DFT results

r2SCAN run on NaCuSc2Se4 (Cmcm) finished: hole mass (along a) = 0.28 m_e, hole mass (along c) = 1.2 m_e, hole mass (along b) = 2.6 m_e
GFN1-xTB (tight binding) run on Ti2S3 (R-3) (remark: doubtful: it relaxed to a cell whose proportions differ from the given one's by over 8%) finished: density of states within about 0.2 eV of the Fermi level = 3.901 states/eV per atom
r2SCAN run on tetragonal SnSrO3 (#140), neutral V_Sr defect, Sr-rich (remark: Another defect let the crystal relax to a form that is 4 meV per atom lower, so the crystal is unstable at 0 K) finished: unrelaxed formation energy = 11.04 eV, change of net moment = 0.0 μB
HSE06 run on SnMnLaBaO6 (#8) finished: electronic permittivity = 4.66, refractive index = 2.16, birefringence = 0.119, reflectance below the gap = 0.134, electronic polarisability = 17.5 Å³ per formula unit
r2SCAN run on LiSb4F13 (#82) finished: electron density of states mass = 3.9 m_e, effective density of conduction states at 300 K = 1.9e+20 per cm³, distance to the next conduction band = 0.24 eV, hole mass = 9.0 m_e, hole density of states mass = 14 m_e, effective density of valence states at 300 K = 1.3e+21 per cm³
PET-OMat-S (machine-learned potential) run on SnInCu (#129) (remark: without LO-TO splitting) finished: highest zone-center phonon frequency = 151 cm⁻¹
r2SCAN run on ZnTh2 (#140) finished: width of hyperbolic range = 0.00 eV, mean interband ε2 from 800 to 2500 nm = 77
r2SCAN+rVV10 run on Bi2Sb3 (Cm) finished: states at Fermi level with spin-orbit coupling = 0.04 per eV per atom
r2SCAN run on Sm2OS2 (#14) finished: shear modulus = 43.2 GPa, Young's modulus = 112 GPa, Poisson ratio = 0.30, density = 6.13 g/cm³, hydrostatic bulk modulus = 92.2 GPa, universal anisotropy index = 0.22
PBEsol run on CrV2TaN4 (#160) (remark: doubtful) finished: net magnetic moment = 0.11 μB per atom
r2SCAN run on RhYGe2 (#71) finished: interband ε2 (0.5 eV) = 44, interband ε2 (0.75 eV) = 29, interband ε2 (1 eV) = 26, interband ε2 (1.25 eV) = 22, interband ε2 (1.5 eV) = 19, interband ε2 (2 eV) = 16
r2SCAN run on RuNb2B2 (#128), C_B defect, 1 in 16 finished: density of states within about 0.4 eV of the Fermi level = 0.538 states/eV per atom
r2SCAN+rVV10 run on ZnIn2Se4 (P-42m) finished: bulk modulus = 43 GPa
r2SCAN+rVV10 run on NbF5 (#12) finished: hole mass (at 18° from [10−1]) = 22 m_e, hole mass (at 17° from [101]) = 36 m_e
PBEsol run on V2Mg3O8 (#64), -0.5% biaxial strain in the (001) plane (remark: without LO-TO splitting) finished: highest zone-center phonon frequency = 915 cm⁻¹
HSE06 run on ordered Ga0.25Al1.75O3 (#148) finished: calculated band gap with spin-orbit coupling = 7.41 eV
r2SCAN+rVV10 run on BaTeSe2 (#113) finished: bulk modulus = 36 GPa
r2SCAN+SOC run on ordered W0.5Mo0.5Ge (#187), (11-20) face, 11.1 Å film (remark: doubtful: it includes the strain energy of another functional's geometry) finished: surface energy = 2.18 J/m²
r2SCAN run on NdIrIn2 (Cmcm) finished: reflectance (450 nm) = 54 %, reflectance (550 nm) = 52 %, reflectance (633 nm) = 53 %, reflectance (650 nm) = 53 %
r2SCAN+rVV10 run on VMn2Se6 (#12) finished: volume = 21.4 Å³ per atom
r2SCAN run on CsCN3O6 (#14) finished: electron density of states mass = 13 m_e, effective density of conduction states at 300 K = 1.2e+21 per cm³, distance to the next conduction band = 0.00 eV, hole mass = 29 m_e, hole density of states mass = 21 m_e, effective density of valence states at 300 K = 2.5e+21 per cm³
r2SCAN run on Y7Li3Ge2S8 (#2), (001) face finished: surface energy = 0.57 J/m²
SG4 run on InTlNb6 (#200), 1 + 1 superlattice finished: density of states within about 0.4 eV of the Fermi level = 1.317 states/eV per atom
r2SCAN run on SnY2Rb2O6 (#12) finished: nearest neighbours (Sn–O) = 2.09 Å, nearest neighbours (Y–O) = 2.27 Å, nearest neighbours (Rb–O) = 2.89 Å
r2SCAN run on SnMg2GeP4 (#82), at 300 K finished: median free path (heat carriers) = 210 nm, median speed (heat carriers) = 2.9 km/s, median lifetime (heat carriers) = 68 ps
r2SCAN run on GaInRh4Sc2 (#123) finished: plasma energy (a) = 3.0 eV, plasma energy (c) = 3.0 eV
PET-OMAD-S (machine-learned potential) run on Al4PAs2Sb (#160) finished: formation energy = -0.35 eV per atom
HSE06 run on C6H5OF (P21) finished: calculated least direct gap = 4.98 eV, calculated band gap with spin-orbit coupling = 4.93 eV
r2SCAN run on AgY2F7 (#166) finished: energy above hull = 64 meV/atom, cohesive energy = 5.49 eV/atom, density = 4.76 g/cm³
r2SCAN run on Pt2NiCr (#123) finished: quadrupole coupling size (Ni) = 10.4 MHz, highest NQR line (Ni) = 5.18 MHz
r2SCAN+rVV10 run on Se0.6Ge0.23In0.17 glass (remark: a learned potential made the glass; its conductivities tend to be high) finished: Cahill-Pohl minimum thermal conductivity at 300 K = 0.32 W/(m K), Cahill-Pohl minimum thermal conductivity at high temperature = 0.33 W/(m K), longitudinal speed of sound = 2.64 km/s, transverse speed of sound = 1.42 km/s
r2SCAN+U+rVV10 run on MnAgK2Br6 (#14) finished: site moments (Ag) = -0.18 μB, site moments (Mn) = 4.30 μB